| Compound | Symmetry | System | Method | Relative energy taking the R-3 atomic ordering with 25% unlike-species pairs as zero [meV/atom] |
|---|---|---|---|---|
| MgGeO3 | R3 | R3 order with 62% unlike pairs | SevenNet-0 (machine-learned potential) | 109.9 |